First-principles data

We ran r²SCAN+rVV10 on a film of fcc Th(100) on tetragonal NbAs(001) and found that its shortest distance across is 3.14 Å.

When crystalline Cr3Ag on amorphous ZrO2 is calculated with DFT (r2SCAN) (remark: a learned potential made the glass; this method failed its lab check), the effective work function is 3.858 eV.